Calculated properties

## MgScRhZn (F-43m, no. 216), (1 1 0) surface, 11.3 Å slab
BEEF-vdW results
remark: doubtful: it includes the strain energy of another functional's geometry
surface energy: 1.22 J/m2

## Sn2TiS3Se3 (P3m1, no. 156)
optB88-vdW results
lowest optical phonon at the zone centre (negative if imaginary): -35.42 cm⁻¹

## Rb3Li(SeO3)2 (P-3m1, no. 164)
DFT (r2SCAN) results
electrons per atom (filled shells, Rb 4p): 6.0
band centre from the valence band top (filled shells, Rb 4p): -8.93 eV
electrons per atom (filled shells, Se 4p): 2.2
band centre from the valence band top (filled shells, Se 4p): -4.51 eV
electrons per atom (filled shells, O 2p): 5.0
band centre from the valence band top (filled shells, O 2p): -2.00 eV

## Cu3Au-type VPt3, Mg_Pt, Mg doping level: 16.7%
DFT (r2SCAN) results
density of states within about 0.4 eV of the Fermi level: 0.742 states/eV per atom
spin polarisation near the Fermi level: 78.38 %
net spin moment of the cell: 4.279 μB
largest spin moment on one atom: 2.162 μB

## CdZn2SeTe2 (I-4m2), (100) surface, 8.6 Å film
TASK results
calculated band gap: 2.49 eV

## glassy Si0.64Y0.36OxNy (N/(N+O) = 0.07)
hybrid DFT (HSE06) results
remark: a learned potential made the glass
calculated gap with tail states: 5.212 eV

## Sc6NiTe2 (P-62m)
DFT (r2SCAN) results
magnetic moment: 0.08 μB/atom

## Ti2Pt3 (C2/m, no. 12)
DFT (PBEsol) results
density of states within about 0.2 eV of the Fermi level: 0.834 states/eV per atom
shear modulus (Hill average): 86.45 GPa
Young's modulus (Hill average): 229.9 GPa
Poisson's ratio (Hill average): 0.330
longitudinal speed of sound in a polycrystal: 4.759 km/s
transverse speed of sound in a polycrystal: 2.399 km/s